Calculated properties

Calculations on Y3SbO7 [Cmcm, #63] with r2SCAN yield a formation energy of -3.25 eV/atom.

Calculations on Ba2SrPt [Cmcm, #63] with r²SCAN+rVV10 yield a formation energy of -0.48 eV/atom.

With r²SCAN+rVV10, we obtain for C16H10F2N2 [P21/c, #14] a formation energy of -0.10 eV/atom.

Calculations on alpha-Fe with r2SCAN yield a formation energy of 0.00 eV/atom.

With r2SCAN, we obtain for Péligot's salt (KCrO3Cl) a formation energy of -1.88 eV/atom.

Calculations on Rb2Pb2Te2Se [C2/m, #12] with r²SCAN+rVV10 yield a formation energy of -0.78 eV/atom.

With PBEsol, we obtain for CuAsS2 [R3m, #160] a formation energy of -0.06 eV/atom.

Calculations on MgCN2 [Cmcm, #63] with r²SCAN+rVV10 yield a formation energy of -0.76 eV/atom. Experiment gives MgCN2 (R-3m) a formation enthalpy of -61 kcal/mol, or -0.661 eV/atom (298 K).

Calculations on Sc2CuAgO4 [P-6m2, #187] with MACE-MPA-0 (machine-learned potential) yield a formation energy of -2.46 eV/atom.

With SCAN, we obtain for GaAl5PAs5 [P3m1, #156] a formation energy of -0.58 eV/atom.

Calculations on Sr2Zn3Al [Cm, #8] with LDA yield a formation energy of -0.25 eV/atom.

With PBEsol, we obtain for RbVOBr3Cl [P1, #1] a formation energy of -1.52 eV/atom.

With rVV10, we obtain for Sr2MnO2Cl2 [I4/mmm, #139] a formation energy of -2.47 eV/atom.

Calculations on ScMgZr2Tc8 [P3m1, #156] with r2SCAN yield a formation energy of -0.26 eV/atom.

Calculations on Na2Ca(PO4)F [P21/c, #14] with r2SCAN yield a formation energy of -2.90 eV/atom.

With r²SCAN+rVV10, we obtain for Ge3Se4 [P212121] a formation energy of -0.18 eV/atom.

Calculations on ordered Rb1.5Na1.5As [R-3m, #166] with LDA yield a formation energy of -0.33 eV/atom.

With PBEsol, we obtain for Hf5Ti12Pd6Cu2 [I4/mmm, #139] a formation energy of -0.35 eV/atom.

With r2SCAN, we obtain for K3In2Br5 [I4/mmm] a formation energy of -1.57 eV/atom.

With r2SCAN, we obtain for Li2NbSbO6 [R3] a formation energy of -2.31 eV/atom.

With RPA@r²SCAN, we obtain for CoRu2Al2 [Imm2, #44] a formation energy of -0.16 eV/atom.

Calculations on ZnScGaSe3Te [P1] with PBEsol yield a formation energy of -0.77 eV/atom.

With r2SCAN, we obtain for Ba3Ge6O12N2 [P-3, #147] a formation energy of -2.02 eV/atom.

With r²SCAN+U, we obtain for MgFeTiO4 [P41, #76] a formation energy of -2.71 eV/atom.